## monoclinic AgBa<sub>2</sub>Ga<sub>2</sub> (C2/m)
DFT-r2SCAN results
Re ε<sub>r</sub> at 633 nm wavelength: -4.7
ε″(633 nm): 13

## tetragonal Cu<sub>4</sub>PdSi<sub>3</sub>Sr<sub>2</sub> (P-4m2)
DFT-r2SCAN results
Re ε<sub>r</sub> at 633 nm wavelength: -5.8
ε″(633 nm): 12

## triclinic Ga<sub>2</sub>InMg<sub>8</sub> (P-1)
DFT-r2SCAN results
Re ε<sub>r</sub> at 633 nm wavelength: -35
ε″(633 nm): 20

## cubic InMnPt<sub>6</sub> (Fm-3m)
DFT-r2SCAN results
Re ε<sub>r</sub> at 633 nm wavelength: -3.8
ε″(633 nm): 36

## monoclinic Ca<sub>4</sub>Ir<sub>2</sub>Ru (C2/m)
DFT-r2SCAN results
Re ε<sub>r</sub> at 633 nm wavelength: 5.1
ε″(633 nm): 16

## tetragonal AlZn (P4/nmm)
DFT-r2SCAN results
Re ε<sub>r</sub> at 633 nm wavelength: -21
ε″(633 nm): 34

## hexagonal Cl<sub>3</sub>CsSc (P6<sub>3</sub>/mmc)
r2SCAN+rVV10 results
Re ε<sub>r</sub> at 633 nm wavelength: 2.1
ε″(633 nm): 0.24

## ZrIrP (P21/m)
DFT-r2SCAN results
Re ε<sub>r</sub> at 633 nm wavelength: 15
ε″(633 nm): 24

## trigonal CuPtZn (P3m1)
DFT-r2SCAN results
Re ε<sub>r</sub> at 633 nm wavelength: -7.3
ε″(633 nm): 18

## orthorhombic Ag<sub>6</sub>BaY<sub>5</sub> (Cmmm)
DFT-r2SCAN results
Re ε<sub>r</sub> at 633 nm wavelength: -2.8
ε″(633 nm): 6.6

## orthorhombic AlAu<sub>2</sub>Sr<sub>2</sub> (Fdd2)
DFT-r2SCAN results
Re ε<sub>r</sub> at 633 nm wavelength: -10
ε″(633 nm): 14

## tetragonal Ca<sub>2</sub>Ga<sub>3</sub>PtZn<sub>4</sub> (P-4m2)
DFT-r2SCAN results
Re ε<sub>r</sub> at 633 nm wavelength: -6.5
ε″(633 nm): 16

## Ba3Cu2P4 (C2/m)
DFT-r2SCAN results
Re ε<sub>r</sub> at 633 nm wavelength: 6.2
ε″(633 nm): 8.6

## SrAg6P2 (P4/mmm)
DFT-r2SCAN results
Re ε<sub>r</sub> at 633 nm wavelength: 0.94
ε″(633 nm): 11

## Ca6Ag2Ga (Fmmm)
DFT-r2SCAN results
Re ε<sub>r</sub> at 633 nm wavelength: -11
ε″(633 nm): 5.9

## BaPt3 (R-3m)
DFT-r2SCAN results
Re ε<sub>r</sub> at 633 nm wavelength: -3.9
ε″(633 nm): 9.1